C6H8Cl2F3N3 (No. 63) | r²SCAN+rVV10 | computed E_gap 2.9 eV
ZrRu4Sn3 (No. 139) | hybrid DFT (HSE06) | computed E_gap 0.0 eV
KNbO(P2O7) (No. 14) | hybrid DFT (HSE06) | computed E_gap 5.2 eV
Y3CuS2 (Immm) | hybrid DFT (HSE06) | computed E_gap 0.0 eV